Computed values

monoclinic gallium(III) selenide, gallium vacancy (VGa), site 4a at 0 0.09 0 by r2SCAN with HSE06 band edges -> trap level E$_{t}$ − E$_{v}$ (-/+) 0.32 eV, trap depth E$_{c}$ − E$_{t}$ (-/+) 1.79 eV, trap level E$_{t}$ − E$_{v}$ (2-/-) 1.51 eV, trap depth E$_{c}$ − E$_{t}$ (2-/-) 0.60 eV, trap level E$_{t}$ − E$_{v}$ (3-/2-) 1.72 eV, trap depth E$_{c}$ − E$_{t}$ (3-/2-) 0.39 eV
AlTaMoO$_{6}$ (P2$_{1}$/c, No. 14) by r2SCAN+rVV10 -> E$_{f}$ -2.83 eV per atom
glassy Al-Hf-La-O-N (cation ratio Al:Hf:La = 67:17:16, N/(N+O) = 0.42) by r2SCAN (remark: a learned potential made the glass) -> static dielectric constant 15.019
cubic SrF$_{2}$(110) on monoclinic Ga$_{2}$O$_{3}$(100) by r2SCAN+rVV10 -> work of separation 0.73 J/m2, d$_{min}$ (film–substrate) 1.95 angstrom, interfacial dipole shift -1.56 eV
SrPdPt$_{2}$ (R$\bar{3}$m, No. 166) by r2SCAN -> reflectance at 450 nm 55 %, reflectance at 550 nm 61 %, reflectance at 633 nm 64 %, reflectance at 650 nm 64 %
Sr$_{2}$Ag$_{3}$In$_{2}$ (Cmcm, No. 63) by r2SCAN -> ρλ along the worst axis 34.6 ×10⁻¹⁶ Ω m²
Sr$_{2}$GaGe (P2$_{1}$/m, No. 11) by r2SCAN -> L* 72, CIE a* 2, CIE b* -1, chroma (C*$_{ab}$) 2
Sb4MnSe8 (R-3m) by r2SCAN -> N(E) within ~0.4 eV of E$_{F}$ 0.392 states/eV per atom, spin polarization around the Fermi energy 8.45 %, largest on-site spin moment 4.257 Bohr magnetons
RbFeIrAs2 (I-4m2) by r2SCAN -> nearest-neighbour Fe–As distance 2.42 angstrom, nearest-neighbour Ir–As distance 2.42 angstrom, nearest-neighbour Rb–As distance 3.55 angstrom
Mg$_{4}$Se$_{2}$I$_{3}$Br (Cm, No. 8) by rVV10 -> theoretical E$_{g}$ 2.36 eV
RbNaZn2P2 (P-3m1), C on P's site by DD-RSH-CAM -> trap level E$_{t}$ − E$_{v}$ (-/0) 0.68 eV, trap depth E$_{c}$ − E$_{t}$ (-/0) 1.14 eV
InGeSe$_{3}$ (P$\bar{3}$1m, No. 162) by r2SCAN+rVV10 -> 1D u$_{rms}$(In) at 298 K 0.122 angstrom, 1D u$_{rms}$(Ge) at 298 K 0.105 angstrom, 1D u$_{rms}$(Se) at 298 K 0.112 angstrom
Au(001) coating on scheelite-structured CaMoO$_{4}$(001) by r2SCAN+rVV10 with HSE06 band edges -> Schottky barrier to the conduction band 1.09 eV
LuScGe$_{2}$ (Amm2, No. 38) by MS-B86bl -> N(E) within ~0.2 eV of E$_{F}$ 0.454 states/eV per atom, mean carrier speed at the Fermi energy 5.089 10⁵ m/s
Ta6NiRh5 (Immm) by r2SCAN -> total DOS at the Fermi energy calculated with SOC 0.72 per eV per atom, E$_{coh}$ (SOC) 6.77 eV per atom
Ni3InAs (Pmmn) by r2SCAN -> L* 74, CIE a* 2, CIE b* 3, chroma (C*$_{ab}$) 4
In$_{3}$AlSb$_{4}$ (P$\bar{4}$3m, No. 215), magnesium substitutional on indium (MgIn) by HSE06 -> trap level E$_{t}$ − E$_{v}$ (-/0) 0.02 eV, trap depth E$_{c}$ − E$_{t}$ (-/0) 0.81 eV
RhBi2 (P21/c), (001) surface, 9.3 Å film by r2SCAN+D3(BJ)-ATM -> work function 4.38 eV
Na$_{2}$VBr$_{4}$ (Cmmm, No. 65) by HSE06 -> highest V on-site moment magnitude within atom-centered spheres 2.62 Bohr magnetons
Ti$_{5}$C$_{4}$N (R$\bar{3}$m, No. 166) by r2SCAN -> plasma frequency 4.22 eV, RMS Fermi velocity 5.74 ×10⁵ m/s, ρ·λ 17.0 ×10⁻¹⁶ Ω m², plasma frequency along the direction where it is lowest 3.60 eV, largest intraband plasma frequency 4.49 eV, best-axis ρλ 15.4 ×10⁻¹⁶ Ω m²
C$_{17}$H$_{19}$NO$_{3}$ (P2$_{1}$, No. 4) by r2SCAN+rVV10 shifted to the HSE06 gap -> static index of refraction (electronic only) 1.79, high-frequency dielectric constant ε$_{∞}$ 3.21, index of refraction at 589 nm 1.87, birefringence Δn at long wavelengths 0.133, birefringence (λ = 589 nm) 0.188, Abbe number (ν$_{d}$) 11
Ce$_{2}$(CN$_{2}$)N$_{2}$ (P$\bar{3}$m1, No. 164) by r2SCAN -> volume 15.1 Å3/atom
Sr$_{2}$PtH$_{4}$ (I4/mmm, No. 139), -2% biaxial strain in the (001) plane by r2SCAN -> total energy per atom referenced to zero strain 3.728 meV per atom, avg. in-plane stress (+ = tension) -2.092 GPa
1T-platinum disulfide by HSE06 (remark: it relaxed far from the starting structure) -> highest Γ-point phonon frequency including LO-TO splitting 350 cm⁻¹